Computed values

When tetragonal Ca3Ga2O6 (space group I4/mmm) is calculated with SCAN, the unit cell volume is 268.9 Å³ and the number of formula units Z is 2.

When tetragonal H6Mg2Sr (space group P4/mmm) is calculated with r²SCAN, the unit cell volume is 114.2 Å³ and the number of atoms in the cell is 9.

We ran HSE on tetragonal SiTiZr (space group P4/nmm) and found that its unit cell volume is 106.2 Å³, its number of formula units Z is 2 and its volume per atom is 17.71 Å³.

When Ba2Zn2AsSbF2 (space group P4mm) is calculated with PET-MAD-S 1.6 (machine-learned potential), the unit cell volume (Z = 1) is 182.2 Å³ and the volume per atom is 22.78 Å³.

We ran r2SCAN+U on monoclinic Li4Mn3O8 (space group C2/m) and found that its unit cell volume is 265.8 Å³ and its number of atoms in the cell is 30.

When orthorhombic Au4Cu4Pd3 (space group Immm) is calculated with r²SCAN, the unit cell volume is 323.4 Å³ and the number of formula units Z is 2.

When Ce3TiO8 (space group P4/mmm) is calculated with MACE-MPA-0 (machine-learned potential), the unit cell volume (12 atoms) is 150.8 Å³.

We ran r²SCAN on BiSbP2 (space group Pm) and found that its unit cell volume (Z = 1) is 100.6 Å³.

We ran r2SCAN-L on ScZrSiGeAs2 (space group Pmm2) and found that its unit cell volume (Z = 1) is 112.5 Å³.

When monoclinic GeMg2O6Si (space group C2/m) is calculated with r²SCAN, the unit cell volume is 171.9 Å³ and the number of atoms in the cell is 20.

When Sc3As2Se (space group P-3m1) is calculated with SCAN, the unit cell volume (6 atoms) is 122.9 Å³.

We ran HSE on MnPdNi2 (space group P4/mmm) (remark: doubtful: it relaxed to a cell whose proportions differ from the given one's by over 8%) and found that its unit cell volume is 53.37 Å³, its number of atoms in the cell is 4 and its volume per atom is 13.34 Å³.

When monoclinic Al2In3SbTe6 (space group C2/m) is calculated with HSE12s, the unit cell volume (Z = 2) is 717.1 Å³.

We ran r²SCAN on tetragonal BeLiO4P (space group I-4) and found that its unit cell volume is 138.0 Å³ and its number of formula units Z is 2.

When monoclinic Ge2Si2TaTi (space group C2/m) is calculated with SOGGA, the unit cell volume is 178.5 Å³, the number of atoms in the cell is 12 and the volume per atom is 14.88 Å³.

We ran GGA-PBEsol on monoclinic CdGeO5Si (space group C2/c) and found that its unit cell volume (32 atoms) is 339.0 Å³.

When CsCl-type HfRh is calculated with vdW-DF-cx, the unit cell volume (2 atoms) is 33.76 Å³ and the volume per atom is 16.88 Å³.

We ran GGA-PBEsol on orthorhombic Fe8Ni3Pd2Rh3 (space group Amm2) and found that its unit cell volume (32 atoms) is 387.8 Å³.

We ran GFN1-xTB (tight binding) on GaP and found that its unit cell volume is 180.2 Å³ and its number of atoms in the cell is 8.

We ran MACE-MPA-0 (machine-learned potential) on tetragonal O6SnSrTi2 (space group P4mm) (remark: doubtful: it relaxed to a cell whose proportions differ from the given one's by over 8%) and found that its unit cell volume is 136.5 Å³ and its number of formula units Z is 1.

When monoclinic F4MnZn (space group P2_1/c) is calculated with MACE-MPA-0 (machine-learned potential) (remark: not the ground state), the unit cell volume is 158.4 Å³, the number of formula units Z is 2 and the volume per atom is 13.20 Å³.

When PtTi2Te4 (space group C2/m) is calculated with r2SCAN+rVV10, the unit cell volume (14 atoms) is 333.3 Å³.

We ran r²SCAN on Ti6Ni16Ge7 (space group Fm-3m) and found that its unit cell volume (116 atoms) is 1440 Å³ and its volume per atom is 12.41 Å³.

We ran r2SCAN+U+rVV10 on monoclinic CsI4NiTl (space group P2_1/m) and found that its unit cell volume (Z = 2) is 565.0 Å³.

When Ir4Mg3In5 (space group P-43m) is calculated with HISS, the unit cell volume (Z = 1) is 246.6 Å³.

When hexagonal AlNi2Sc (space group P6_3/mmc) is calculated with r²SCAN, the unit cell volume (Z = 2) is 115.0 Å³.

We ran r²SCAN on orthorhombic Ga2HgS4 (space group Ama2) and found that its unit cell volume is 644.0 Å³ and its number of atoms in the cell is 28.

When monoclinic SeTeZr (space group C2/m) is calculated with DFT-LDA, the unit cell volume (Z = 4) is 309.4 Å³.

When cubic LiSnTb3Te3 (space group Pm-3m) is calculated with r²SCAN, the unit cell volume (8 atoms) is 236.2 Å³ and the volume per atom is 29.52 Å³.

We ran r²SCAN on tetragonal Co2Ta (space group I4/mmm) and found that its unit cell volume (Z = 2) is 79.71 Å³.

We ran r²SCAN on orthorhombic Fe2Ge3Y3 (space group Cmcm) and found that its unit cell volume (32 atoms) is 634.9 Å³.

We ran GGA-PBEsol on zinc-blende CdSe (space group F-43m) and found that its unit cell volume (Z = 4) is 225.9 Å³.